First-principles data

IrVTaTi in No. 216 by r2SCAN meta-GGA => shortest Ta–V bond length 2.71 angstrom, shortest Ti–Ir bond length 2.71 angstrom, shortest Ti–V bond length 2.71 angstrom